Simulation summary

Task: estimate the MACE-MPA-0 (machine-learned potential) result for TaTiIr2 [P4/mmm].
Answer: unit cell volume (Z = 1) 61.77 Å³

Q: What does GGA-PBEsol give for BiNa2Cs [Fm-3m]?
A: The unit cell volume is 536.8 Å³ and the number of atoms in the cell is 16.